First-principles data

According to r²SCAN+rVV10, hexagonal La6AlTe2 (space group P-62m) has a total spin magnetic moment with spin-orbit coupling of 0.95 μB per formula unit.
According to DFT-r2SCAN, tetragonal SrRuGa6 (space group P4/mmm) has a n(Ru 4d) per atom summed over filled states of 7.6, a band center ε_4d − EF of occupied Ru states of -1.94 eV, a n(Ga 4s) per atom summed over filled states of 1.1, a band center ε_4s − EF of occupied Ga states of -6.47 eV, a n(Ga 4p) per atom summed over filled states of 2.1 and a band center ε_4p − EF of occupied Ga states of -3.31 eV.